DFT results

tetragonal LaVO4 (I41/amd) / r²SCAN / density 4.63 g/cm³ / energy above competing phases -172 meV/atom / cohesive energy 6.60 eV/atom
ZnBeSi₂N₄ (No. 82) / r²SCAN / density 4.18 g/cm³ / energy above competing phases 51 meV/atom / cohesive energy 5.35 eV/atom